rhombohedral Cs3Ac3ThSe8 (space group R-3m)
functional: r²SCAN+rVV10
V_zz at the Th nucleus: 11.6 ×10²¹ V/m²
η_Q(Th): 0.00
size of the Th NMR quadrupolar coupling C_Q: 873 MHz
highest ν_NQR(Th): 262 MHz